With r²SCAN+rVV10, we obtain for MgHg2CdS4 (space group I-42m) a bandgap pressure coefficient α_P of 37.6 meV/GPa, a computed ∂E_g/∂(ln V) of -2.32 eV, a computed derivative of the smallest direct gap with respect to ln V of -2.32 eV and a B of 61.7 GPa. Calculations on ScTaC2 (space group R3m) with SevenNet-0 (machine-learned potential) yield a lowest zone-center optical phonon frequency (negative if imaginary) of 157.6 cm^-1. With r²SCAN+rVV10, we obtain for triclinic C8H24La2O20P4 (space group P-1) an E_hull of 81 meV atom⁻¹, a crystal binding energy relative to isolated atoms of 4.75 eV atom⁻¹ and a density of 2.50 g/cm^3. Calculations on cubic Ta6AlSi (space group Pm-3) with r2SCAN yield a DOS at the Fermi level (SOC included) of 1.29 per eV per atom and a SOC-corrected cohesive energy of 6.89 eV atom⁻¹. Calculations on trigonal KHgZnF6 (space group P-31c) with r2SCAN yield a plasma energy of 0.42 eV, an rms Fermi velocity ⟨v_F²⟩^(1/2) of 0.50 ×10⁵ m/s, an interconnect figure of merit ρλ of 164 ×10⁻¹⁶ Ω m², a smallest intraband plasma frequency of 0.08 eV, a maximum Drude plasma frequency of 0.51 eV and a ρ_0λ along the best axis of 113 ×10⁻¹⁶ Ω m². Calculations on monoclinic LiAcNpO5 (space group C2/c) with r²SCAN+U yield a d_NN(Li–O) of 1.97 angstrom, a d_NN(Np–O) of 2.00 angstrom and a d_NN(Ac–O) of 2.46 angstrom. With r2SCAN, we obtain for tetragonal CaCoAs (space group P4/nmm) a Co quadrupolar coupling magnitude of 59.8 MHz, a highest Co NQR frequency of 12.5 MHz, an EFG tensor eigenvalue V_zz for As of -3.39 ×10²¹ V/m², an EFG asymmetry (As) of 0.31, an As quadrupolar coupling magnitude of 25.5 MHz and a highest As NQR frequency of 13.0 MHz. Calculations on a (10-10) slab of hexagonal HfPdIn (space group P-62m) (13.1 Å thick film) with HSE06 yield a computed band gap of 0.00 eV. With r2SCAN, we obtain for monoclinic RbTl2PaTe4 (space group P2/m) a r2SCAN band gap without spin-orbit coupling of 0.39 eV. With r2SCAN, we obtain for tetragonal MgNbVO6 (space group P42nm) a Nb quadrupolar coupling magnitude of 22.5 MHz, a highest Nb NQR frequency of 3.71 MHz, an EFG tensor eigenvalue V_zz for V of 2.55 ×10²¹ V/m², an EFG asymmetry (V) of 0.32, a V quadrupolar coupling magnitude of 3.21 MHz and a highest V NQR frequency of 0.680 MHz. With r2SCAN, we obtain for tetragonal Zr2CN (space group P4/mmm) a plasma energy of 6.16 eV, an rms Fermi velocity ⟨v_F²⟩^(1/2) of 8.79 ×10⁵ m/s, an interconnect figure of merit ρλ of 11.5 ×10⁻¹⁶ Ω m², a smallest intraband plasma frequency of 6.02 eV, a maximum Drude plasma frequency of 6.44 eV and a ρ_0λ along the best axis of 10.9 ×10⁻¹⁶ Ω m². With r²SCAN shifted to the HSE06 gap, we obtain for tetragonal Li2CaTa2O7 (space group I4/mmm) a n_o(589 nm) of 2.03 and a c-axis refractive index at 589 nm of 2.06.